With PBEsol+DMFT, we obtain for MgScIrNi (space group F-43m, No. 216) a Sommerfeld coefficient γ of 3.100 mJ/(mol K²).

With PBEsol+DMFT, we obtain for Ta8HfVB12 (space group C2/m, No. 12) a Sommerfeld coefficient γ of 16.92 mJ/(mol K²).

With PBEsol+DMFT, we obtain for ordered Zr0.5Ti0.5Au4 (space group P4/m, No. 83) a Sommerfeld coefficient γ of 6.050 mJ/(mol K²).

With PBEsol+DMFT, we obtain for Zr3PtPd2Al3 (space group P-62m, No. 189) a Sommerfeld coefficient γ of 15.030 mJ/(mol K²).

With PBEsol+DMFT, we obtain for MoCr4Al (space group F-43m, No. 216) a Sommerfeld coefficient γ of 10.764 mJ/(mol K²).

With PBEsol+DMFT, we obtain for NbMoSSe3 (space group P3m1, No. 156) a Sommerfeld coefficient γ of 8.136 mJ/(mol K²).

With PBEsol+DMFT, we obtain for NbNi6Ge6 (space group P6/mmm, No. 191) a Sommerfeld coefficient γ of 22.97 mJ/(mol K²).

Calculations on Ti4C3O (space group Cmmm, No. 65) with PBEsol+DMFT yield a Sommerfeld coefficient γ of 5.936 mJ/(mol K²).

Calculations on Y3RuZn2 (space group P4/mmm, No. 123) with PBEsol+DMFT yield a Sommerfeld coefficient γ of 12.036 mJ/(mol K²).

With PBEsol+DMFT, we obtain for VRuIrGa (space group F-43m, No. 216) (pressure: 1.5 GPa) a Sommerfeld coefficient γ of 19.576 mJ/(mol K²).

Calculations on Mn3C (space group Pnma, No. 62) with PBEsol+DMFT yield a Sommerfeld coefficient γ of 15.540 mJ/(mol K²).

With PBEsol+DMFT, we obtain for Sc4PdNi2Cu (space group R-3m, No. 166) a Sommerfeld coefficient γ of 13.616 mJ/(mol K²).

Calculations on Cu4S3O (space group I-42m) with PBEsol+DMFT yield a Sommerfeld coefficient γ of 7.352 mJ/(mol K²).

Calculations on TiTa2Si2(100) surface (space group P4/mbm, No. 127) (thickness t = 6.6 Å) with PBEsol+DMFT yield a Sommerfeld coefficient γ of 12.205 mJ/(mol K²).

Calculations on the (100) surface of RuCoNi (space group C2/m) (10.5 Å film) with PBEsol+DMFT yield a Sommerfeld coefficient γ of 32.58 mJ/(mol K²).

Calculations on FeGa4Al (space group I4/mcm, No. 140) (uniaxial [110] strain of +1%) with PBEsol+DMFT yield a Sommerfeld coefficient γ of 15.102 mJ/(mol K²).